- L21 LuAu₂In: LDA ΔE_f -0.71 eV/atom
- MgNbN₂ in I4₁/amd: r²SCAN width of the transparency window above the lowest plasmon 0.00 eV, width of the photon-energy interval showing hyperbolic behaviour 1.09 eV, C* value in CIELAB colour space 22, lightness in CIE L*a*b* colour space 59, color coordinate a* 22, colour coordinate b* 5
- TiNbSnN in P-6m2: r²SCAN CIELAB lightness L* 75, redness (a*) 6, b* -2, C* value in CIELAB color space 6
- CaGe(PO4)2 in C2/c: r²SCAN mean on-site force constant Φ_ii of Ca 93 N/m, mean on-site force constant Φ_ii of Ge 458 N/m, mean on-site force constant Φ_ii of P 1033 N/m, mean on-site force constant Φ_ii of O 370 N/m
- amorphous InGaZnO4, interstitial Ag, mean over sites, Fermi level at the valence band's top, against fcc Ag: r²SCAN (remark: the same calculation in HSE06 failed its lab check; a learned potential made the glass) E_f (q = +3) -0.40 eV, E_f (q = +2) -0.55 eV, E_f (q = +1) -0.38 eV
- fluorite-type PtAl₂, Cr-on-Pt substitution (Cr_Pt), 1 out of 8: LDA density of electronic states g(E) within roughly 0.4 eV on either side of the Fermi level 0.481 states/eV per atom, spin polarisation of the electronic states near the Fermi level -9.50 %, total magnetic moment per cell 2.834 μB, highest spin moment of any atom 2.389 μB
- La₃In₂Sn in P3̄m1: r²SCAN ΔE_f -0.70 eV/atom
- Sr3SnSe4 in Pmm2, electrons: r2SCAN+SOC (remark: The undoped crystal's own electrons and holes change the coefficient by 10 μV/K or more up to 10¹⁸ per cm³ at 900 K, and the second set's often at heavier doping and lower temperature too. Those values hang on the gap, and on giving electrons and holes the same relaxation time. r2SCAN usually makes a gap too narrow. HSE06 gives these bands a gap of 0.98 eV) maximum PF/τ at 900 K with a Seebeck coefficient of at least 100 μV/K in magnitude 15 ×10¹⁰ W/(m K² s)
- BiSb₇Te₁₂ in C2/m, Eu-on-Bi substitution (Eu_Bi), at the chemical potential limit most favorable to the defect: r2SCAN+rVV10 with HSE06 band edges (remark: further charges may be stable) defect formation energy at the valence band maximum (q = -1) 0.39 eV, defect formation energy at the valence band maximum (q = -2) 0.98 eV
- CaCuF4 in I41/a: r2SCAN+U average Ca Bader charge 1.70 e, average Cu Bader charge 1.42 e, average F Bader charge -0.78 e
- Ti₂WCu in P4/mmm: GGA-PBEsol V/N 14.8 Å^3/atom
- tetragonal PdHg(101) on orthorhombic Mg₂PN₃(100): r2SCAN+rVV10 d_min (film–substrate) 2.17 Å, interface dipole potential step ΔV 1.65 eV
- Sr₅MgGa₄ in P4/mmm: r²SCAN occupation n_4s per Ga atom 1.7, mean energy of the filled gallium 4s states measured from the Fermi level -5.71 eV, occupation n_4p per Ga atom 2.7, mean energy of the filled gallium 4p states measured from the Fermi level -1.13 eV
- Cu₂HgSiSe₂S₂ in C2, n-type conduction: HSE06+SOC maximum PF/τ at 300 K with a Seebeck coefficient of at least 100 μV/K in magnitude 1.6 ×10¹⁰ W/(m K² s), maximum PF/τ at 600 K with a Seebeck coefficient of at least 100 μV/K in magnitude 4.6 ×10¹⁰ W/(m K² s)
- Zr₃Ga in I4/mmm: r²SCAN ⟨ε_2^inter⟩ (800–2500 nm) 47
- ScCo₄Zn in F4̄3m: r²SCAN crystal density 7.44 g/cm3